First-principles data

With r²SCAN+rVV10, we obtain for NaTlPbCl6 (P-31c, No. 163) a shortest Tl–Cl bond length of 2.61 Å, a shortest Na–Cl bond length of 2.82 Å and a shortest Pb–Cl bond length of 2.89 Å.

Calculations on monoclinic LaTaO<sub>4</sub> (P2<sub>1</sub>/c) with r²SCAN yield a ρ of 7.78 g/cm3, a ΔE vs. competing phases of -54 meV per atom and a cohesive energy of the solid of 7.40 eV atom⁻¹.

With SevenNet-l3i5 (machine-learned potential), we obtain for Ru<sub>5</sub>Ni<sub>4</sub> (I4/mmm) a lowest zone-center optical phonon frequency (negative if imaginary) of 100.7 cm⁻¹.

Calculations on Ac<sub>2</sub>MoO<sub>6</sub> (I4<sub>1</sub>/acd) with r²SCAN yield a magnetization M of 0.00 μB per atom.

With r²SCAN, we obtain for BaNiAs<sub>2</sub> (Fmm2) a principal EFG component V<sub>zz</sub> at the Ba site of -6.80 ×10²¹ V/m², a Ba-site field-gradient asymmetry parameter of 0.02, a Ba quadrupolar coupling constant C<sub>Q</sub> (absolute value) of 38.8 MHz, a Ba NQR frequency ν<sub>NQR</sub> (highest line) of 19.4 MHz, a principal EFG component V<sub>zz</sub> at the Ni site of 0.55 ×10²¹ V/m² and a Ni-site field-gradient asymmetry parameter of 0.81.

Calculations on Ti<sub>8</sub>Ge<sub>2</sub>C<sub>3</sub>N<sub>3</sub> (P-3m1) with r²SCAN yield a Fermi-level density of states of 0.31 per eV per atom.

Calculations on Ti<sub>2</sub>SnTaO<sub>8</sub> (Cmmm) with r²SCAN+U yield a normalized volume derivative of the magnetic moment, (V/M)(dM/dV) of 0.36 and a hydrostatic bulk modulus of 226 GPa.

With r²SCAN+rVV10 shifted to the HSE06 gap, we obtain for AuPCl<sub>4</sub> (P2<sub>1</sub>/c) a refractive index in the long-wavelength limit of 2.02, an electronic dielectric constant of 4.09, a real refractive index (589 nm) of 2.12, a long-wavelength refractive-index anisotropy of 0.137, an optical birefringence at 589 nm of 0.240 and a V<sub>d</sub> of 11.

With r²SCAN, we obtain for hcp Co (P63/mmc) (-2% uniaxial strain along [1-100]) a calculated energy gap of 0.00 eV. Experimentally, unstrained Co (P63/mmc) has a band gap of 0 eV (a metal, no gap).

With r²SCAN+rVV10, we obtain for BiHg<sub>4</sub>S<sub>2</sub>Cl<sub>5</sub> (P2<sub>1</sub>) a hole effective mass m<sub>h</sub>* normal to the (001) plane of 1.1 m₀, a m<sub>h</sub>* along b of 3.0 m₀ and a m<sub>h</sub>* along a of 3.0 m₀.

With r²SCAN, we obtain for Ba2AuAs (R-3m) a relative energy E<sub>rel</sub> (reference: Fm-3m structure) of 40.13 meV per atom.

Calculations on Tl6TeS2 (P31m) with r²SCAN, of the electrons alone, at long wavelengths yield an optical anisotropy Δn of 0.075 and an index of refraction of 3.585.